Computed values

formula & symmetry & system & theory & remark & result \\
\hline
CuBe$_4$CoO$_6$ & P$\bar{3}$m1, trigonal & temperature: 300, grain: 1000 & Boltzmann equation in r2SCAN+U & - & directionally averaged κ$_L$ at room temperature (BTE, r2SCAN+U) 124.65 W/m-K; smallest principal value of the lattice thermal conductivity tensor at room temperature from the Boltzmann transport equation with r²SCAN+U 43.45 W/m-K; ratio of κ$_{ph}$ along the most conductive direction to that along the least conductive (300 K, Boltzmann equation, r²SCAN+U) 3.80; mean relative phonon linewidth at room temperature (BTE, r2SCAN+U) 0.29 %; relative contribution of phonon coherences to the lattice thermal conductivity at room temperature (BTE, r2SCAN+U) 0.40 %; direction-averaged κ$_L$ for 1000 nm grains at room temperature from the r²SCAN+U phonon BTE 106.26 W/m-K \\
MgNiO$_2$ & R$\bar{3}$m, rhombohedral & temperature: 300, grain: 20 & Boltzmann equation in r2SCAN+U & without scattering by spins & directionally averaged κ$_L$ at room temperature (BTE, r2SCAN+U) 25.14 W/m-K; smallest principal value of the lattice thermal conductivity tensor at room temperature from the Boltzmann transport equation with r²SCAN+U 21.78 W/m-K; ratio of κ$_{ph}$ along the most conductive direction to that along the least conductive (300 K, Boltzmann equation, r²SCAN+U) 1.23; r2SCAN+U direction-averaged lattice thermal conductivity κ$_L$ for 20 nm grains at room temperature 9.6 W/m-K \\